Calculations on triclinic ZnIn2Se3S in P1, No. 1 with r²SCAN (remark: signs depend on the cell's orientation) yield a second-order nonlinear coefficient d14 of 33.3 pm/V, a second-order nonlinear coefficient d13 of -2.59 pm/V, a second-order nonlinear coefficient d32 of -2.59 pm/V, a second-order nonlinear coefficient d12 of 2.23 pm/V, a second-order nonlinear coefficient d23 of 1.51 pm/V and a second-order nonlinear coefficient d31 of -1.50 pm/V. With r²SCAN, we obtain for Ca3ZnO4 in Pmn21 (remark: signs depend on the cell's orientation) a second-order nonlinear coefficient d33 of 3.15 pm/V, a second-order nonlinear coefficient d32 of 0.08 pm/V and a second-order nonlinear coefficient d31 of 0.04 pm/V. With r²SCAN, we obtain for rhombohedral Zn3Al2SeS5 in R3, No. 146 (remark: signs depend on the cell's orientation) a second-order nonlinear coefficient d31 of -3.74 pm/V, a second-order nonlinear coefficient d33 of 2.93 pm/V, a second-order nonlinear coefficient d11 of -2.07 pm/V and a second-order nonlinear coefficient d22 of -0.08 pm/V. With r²SCAN, we obtain for monoclinic Hf3SnO8 in P2, No. 3 (remark: signs depend on the cell's orientation) a second-order nonlinear coefficient d22 of -0.30 pm/V, a second-order nonlinear coefficient d23 of 0.29 pm/V, a second-order nonlinear coefficient d14 of 0.29 pm/V and a second-order nonlinear coefficient d16 of -0.12 pm/V. With r²SCAN, we obtain for monoclinic Bi6ZrO8(PO4)2 in C2, No. 5 (remark: signs depend on the cell's orientation) a second-order nonlinear coefficient d22 of -1.45 pm/V, a second-order nonlinear coefficient d16 of -0.86 pm/V, a second-order nonlinear coefficient d23 of -0.55 pm/V and a second-order nonlinear coefficient d14 of 0.02 pm/V. Calculations on orthorhombic BaSi6ON8 in Imm2, No. 44 with r²SCAN (remark: signs depend on the cell's orientation) yield a second-order nonlinear coefficient d33 of 1.43 pm/V, a second-order nonlinear coefficient d32 of -1.03 pm/V and a second-order nonlinear coefficient d31 of -0.40 pm/V. With r²SCAN, we obtain for orthorhombic Ca2GeP2 in Cmc21, No. 36 (remark: signs depend on the cell's orientation) a second-order nonlinear coefficient d33 of 96.4 pm/V, a second-order nonlinear coefficient d31 of 21.0 pm/V and a second-order nonlinear coefficient d32 of 18.8 pm/V. With r²SCAN, we obtain for KPrSiS4 in P21 (remark: signs depend on the cell's orientation) a second-order nonlinear coefficient d22 of 2.06 pm/V, a second-order nonlinear coefficient d16 of -1.72 pm/V, a second-order nonlinear coefficient d23 of -1.38 pm/V and a second-order nonlinear coefficient d14 of 0.46 pm/V.